Calculations on Cu2SnCl6 (R3) (-1.5% biaxial strain in the (0001) plane) with PBEsol+D3(BJ) yield a computed smallest direct gap of 0.750 eV. With GW (G0W0 from r2SCAN), we obtain for Ga6AsP5 (C222) a computed smallest direct gap of 2.175 eV. With mTASK, we obtain for YScInN3 (Imm2) (-1.5% biaxial strain in the (001) plane) a computed smallest direct gap of 2.530 eV. With HSE06, we obtain for PtS (P42/mmc) a computed smallest direct gap of 1.773 eV. As measured, PtS (P42/mmc) has a band gap of 0.64 eV (tetragonal, B17, polycrystal, thermal gap, p-type). With HISS+SOC, we obtain for CdZn4Se4Te (R3m) a computed smallest direct gap of 0.643 eV and a hole mass (harmonic mean over directions) of 0.294 m_e. With evGW0@r2SCAN, we obtain for In2GaAlS4 (I-4) a computed smallest direct gap of 2.891 eV. Calculations on KBr2 (R-3m) with HSE06 yield a computed smallest direct gap of 2.788 eV. Calculations on the (110) surface of SrAuAs (I41md) (6.2 Å film) with HSE03 yield a computed smallest direct gap of 0.840 eV. With HSE06, we obtain for Mg4P2ClI (R-3m) a computed smallest direct gap of 2.442 eV. With HSE06, we obtain for InGa2BP4 (R3m) (on the lattice of InGa2BAs4) a computed smallest direct gap of 0.692 eV. Calculations on the (001) surface of Li3Ba2TaN4 (C2/c) (14.4 Å film) with HSE06 yield a computed smallest direct gap of 2.336 eV. Calculations on CsRbMg3SiAs4 (P2) (+1.5% shear strain between [010] and [100]) with PBEsol yield a computed smallest direct gap of 1.203 eV. With HSE12, we obtain for Be5Pt (F-43m) (-3.6% biaxial strain in the (001) plane) a computed smallest direct gap of 1.133 eV. Calculations on rock-salt BaO (Fm-3m) (at 2 GPa) with TASK yield a computed smallest direct gap of 3.236 eV. Measurements on BaO (NaCl type, Fm-3m) at ambient pressure find a smallest direct gap of 3.98 eV (single crystal, 2 K, direct gap at X point). With GW (G0W0 from HSE06), we obtain for LaPtSbO6 (P312) a computed smallest direct gap of 5.174 eV. Calculations on antiperovskite Ca3NBi (Pm-3m) (at 2 GPa) with B3LYP yield a computed smallest direct gap of 1.553 eV. Calculations on HfZr2PtS8 (P2/m) with HSE06+D3(BJ) yield a computed smallest direct gap of 1.935 eV. With TASK, we obtain for Ga5N2PAs2 (Cm) a computed smallest direct gap of 0.879 eV. Calculations on HfRuCoAl (F-43m) (on the lattice of HfRuIrAl) with HSE06 (remark: doubtful) yield a computed smallest direct gap of 0.535 eV. Calculations on InAlB2N4 (Pm) (-0.75% uniaxial strain along [001]) with HSE06 yield a computed smallest direct gap of 3.569 eV. With PBEsol, we obtain for CaZnV2O7 (C2) a computed smallest direct gap of 2.769 eV. With DD-r2SCANH, we obtain for NaSrInF6 (P312) a computed smallest direct gap of 11.68 eV. Calculations on BeCdZnSe3 (Imm2) (-2.4% uniaxial strain along [010]) with HSE06 yield a computed smallest direct gap of 2.323 eV, an energy relative to the unstrained cell of 3.549 meV/atom and a uniaxial stress, positive in tension of -1.991 GPa. Calculations on CaIn2O4 (Cmcm) (+0.5% biaxial strain in the (100) plane) with BLYP yield a computed smallest direct gap of 1.299 eV. In experiments on unstrained CaIn2O4 (Pnma), the band gap is 3.2 eV (powder, approximate, RuO2-loaded photocatalyst).